DFT results

According to r2SCAN, an α-FeSi₂/Si(110) Schottky contact, with H segregated at the interface has an interface energy of 1.20 J/m².

At the r2SCAN level, a C₄₉-TiSi₂/Si(110) Schottky contact, with Sn segregated at the interface shows an interface energy of 1.32 J/m².

At the r2SCAN level, a TaIr₃/SiGe(110) Schottky contact shows an interface energy of 0.36 J/m².

According to r2SCAN, a ZrSi/SiGe(110) Schottky contact has an interface energy of 1.29 J/m².